LaRuIrAsP (Imm2); PET-MAD-S 1.6 (machine-learned potential); unit cell volume: 187.8 Å³; number of formula units Z: 2
hexagonal Sc2Co3Al (P6_3/mmc); DFT (r2SCAN) (remark: doubtful: a missing or small moment may come from starting with too little spin, or none); unit cell volume: 166.7 Å³; number of formula units Z: 2